rhombohedral Pb$_3$MgSe$_2$Te$_2$ [R3m], (10$\bar{1}$0) biaxial strain, ε = +2% by LDA (remark: doubtful: the gap is so narrow that the bands may be crossed or inverted) → computed lowest direct bandgap 0.486 eV
SrCaBeP2 [Cmc21] by PBEsol → computed lowest direct bandgap 0.932 eV
SnH7N3O3 [P21/c] by RS-DDH → computed lowest direct bandgap 7.370 eV
GaAl2P2As [P3m1], at 1 GPa by GW (G0W0@HSE06) → computed lowest direct bandgap 2.967 eV
LaInCl6 [C2/c], on the lattice of YInCl6 by HSE06+D3(BJ) → computed lowest direct bandgap 4.983 eV
ZrGeO4 [Pmn21], on the lattice of TiGeO4 by HSE06 → computed lowest direct bandgap 4.520 eV
high-pressure clinoenstatite (MgSiO$_3$) [C2/c], (100) biaxial strain, ε = -1% by HSE06 → computed lowest direct bandgap 6.824 eV, median optical transition energy E$_{med}$ 14.94 eV [observed: unstrained MgSiO3 (enstatite, Pbca): band gap = 8.8 eV (300 K, normal-incidence specular reflectance)]
CdI2-type HfS$_2$, sheared by +4.5% between the [1$\bar{1}$00] and [11$\bar{2}$0] axes by r2SCAN0 → computed lowest direct bandgap 3.537 eV